Simulation summary

At the r²SCAN level, Ta4W3Fe (Pmmm) (remark: metallic, and in good metals electrons carry most of the heat) shows a ratio of bulk modulus to shear modulus of 2.43, a longitudinal wave velocity of 4.69 km s⁻¹, a shear sound velocity of 2.42 km s⁻¹, an average acoustic velocity of 2.70 km s⁻¹, a Debye temperature of 318 K and a κ$_{L}$,min of 0.83 W m-1 K-1.
According to r²SCAN, Cu2SiSe2S (Cmc21) has a ratio of bulk modulus to shear modulus of 2.25, a longitudinal wave velocity of 5.00 km s⁻¹, a shear sound velocity of 2.64 km s⁻¹, an average acoustic velocity of 2.95 km s⁻¹, a Debye temperature of 327 K and a κ$_{L}$,min of 0.79 W m-1 K-1.